Computed values

| formula | space group | functional | electron λ_mfp(300 K) [nm] | phonon contribution to the electrical resistivity at 300 K [μΩ cm] | electrical resistivity of a square nanowire 8 nm wide at 300 K (r2SCAN, with any SOC correction) [μΩ cm] | r2SCAN Drude scattering time τ of electrons at 300 K, including any SOC correction [fs] | r2SCAN electrical resistivity anisotropy ratio (max/min, including any SOC correction) | electrical resistivity due to phonon scattering at 300 K in the direction of highest conductivity (r²SCAN plus any spin-orbit coupling correction) [μΩ cm] |
|---|---|---|---|---|---|---|---|---|
| Hf5NiSb3 | No. 193 | the Boltzmann equation for a metal (on r²SCAN's electron-phonon coupling, with PBEsol's spin-orbit correction) | 4.4 | 49.39 | 29.0 | 11.1 | 4.90 | 23.19 |